DFT results

- Co2NbHf3 (P4/mmm): PBEsol+DMFT Sommerfeld parameter γ 11.502 mJ/(mol K²)